r2SCAN+rVV10 predicts that BaTiO₃(112̄0) (R3m)/Si₃Ge(112) (P4̄m2) [diamond structure (110)] has a shortest film–substrate distance of 1.69 Å.

r2SCAN with HSE06 band edges predicts that an In vacancy defect in magnesium indium sulfide (MgIn₂S₄) (space group Fd3̄m) (in the growth that favours it most) (remark: further charges may be stable) has a ΔE_f(q = +3) with the Fermi energy at the VBM of 0.29 eV, a ΔE_f(q = +2) with the Fermi energy at the VBM of 0.91 eV, a ΔE_f(q = +1) with the Fermi energy at the VBM of 1.66 eV, a ΔE_f(q = -1) with the Fermi energy at the VBM of 4.45 eV and a ΔE_f(q = -3) with the Fermi energy at the VBM of 7.86 eV.

r2SCAN with HSE06 band edges gives an O vacancy defect in strontium gallium oxide (Sr₃Ga₂O₆) (space group I4/mmm) (site 8g at 0 0.5 0.08, in the growth that favours it most) a ΔE_f(q = +2) with the Fermi energy at the VBM of -4.16 eV and a ΔE_f(q = 0) with the Fermi energy at the VBM of 0.83 eV.

HSE06 gives Ba2CuNpS5 (space group Cmc21) a calculated bandgap energy of 0.62 eV.